* Cs3Cd2PuCl9 (P-3m1): r²SCAN+rVV10 absolute value of the spin moment μS at the Pu site (SOC included) 4.88 μB
* CuAs2O6 (P4_2/mnm): r2SCAN meta-GGA ΔEf -1.06 eV atom⁻¹
* PdCoO2 delafossite, substitutional iron on the palladium site, 1 out of 7: r2SCAN meta-GGA (remark: doubtful: the run may have ended in a false, metastable or unconverged electronic or spin state) density of electronic states g(E) within roughly 0.4 eV on either side of the Fermi level 0.201 states/eV per atom, spin polarization near the Fermi level -12.80 %, cell spin magnetic moment 3.585 μB, maximum site-projected spin moment 3.398 μB
* Ta5MoIr6 (Amm2), far configuration: r2SCAN meta-GGA shortest Mo–Mo distance 4.465 angstrom
* Mn6FeIr (P4/mmm): r²SCAN with spin–orbit coupling magnetocrystalline anisotropy K 3.43 MJ/m³, magnetocrystalline anisotropy field μ₀H_A 9.1 T, hardness parameter κ 2.18, theoretical (BH)_max 180 kJ/m³, net spin magnetization 0.95 T
* KHoS2 (R-3m), electrons: r²SCAN with spin–orbit coupling S at carrier concentration 1e+18 cm⁻³ and T = 600 K -626 μV/K, S at carrier concentration 1e+19 cm⁻³ and T = 600 K -428 μV/K, S at carrier concentration 1e+20 cm⁻³ and T = 600 K -236 μV/K, S at carrier concentration 1e+21 cm⁻³ and T = 600 K -84 μV/K
* Zr6N (P-31m), (0001) surface: r2SCAN meta-GGA γ_surf 1.86 J m⁻²
* Dy2O2Te (102) (I4/mmm)/Ca2Ge (001) (Pnma) interface: r²SCAN+rVV10 interface separation energy 0.930 J m⁻², minimum distance across the interface d_min 2.25 angstrom, interface dipole barrier -0.506 eV
* AgGaSn2P4 (I-4): r2SCAN meta-GGA magnetic moment 0.00 Bohr magnetons per atom
* TlFeO3 (Pnma): r²SCAN+U absolute value of the spin moment μS at the Fe site (SOC included) 3.96 μB
* Ba4Nd2Cu2O9 (P-4n2): r²SCAN and PBEsol+U (remark: has imaginary modes) ε_inf 5.58, index of refraction 2.36, optical birefringence 0.407, electronic zero-frequency reflectivity R(0) 0.164, electronic contribution to the polarizability 40.0 Å³ per formula unit, max. polar LO freq. 599 cm^-1
* Mo2CoNi (Pmm2): r2SCAN meta-GGA cell volume per atom 12.9 Å³/atom